{"formula": "HgMg3Se3Te", "sg": "P3m1", "case": "-1.2% biaxial strain in the (11-20) plane", "xc": "DFT-PBEsol", "cell volume per atom [Å³ per atom]": 28}
{"formula": "chalcopyrite-type CuPN2", "case": "-1.2% uniaxial strain parallel to [001]", "xc": "DFT-PBEsol", "cell volume per atom [Å³ per atom]": 9}
{"formula": "Pd-Ni-Tl compound PdNi2Tl", "sg": "P4/mmm", "xc": "HSE03", "remark": "doubtful", "cell volume per atom [Å³ per atom]": 15}
{"formula": "MgCoIn2", "sg": "P42/mnm", "xc": "DFT-PBEsol", "cell volume per atom [Å³ per atom]": 19}
{"formula": "In2C", "sg": "P-1", "xc": "DFT (r2SCAN)", "cell volume per atom [Å³ per atom]": 22}
{"formula": "Y4Zr2Sn3N3", "sg": "C2/c", "xc": "DFT (r2SCAN)", "cell volume per atom [Å³ per atom]": 20}
{"formula": "Y4Sb3Te", "sg": "Pmmm", "xc": "DFT-PBEsol", "cell volume per atom [Å³ per atom]": 28}
{"formula": "cobalt telluride (CoTe)", "sg": "P63/mmc", "xc": "DFT (r2SCAN)", "cell volume per atom [Å³ per atom]": 19}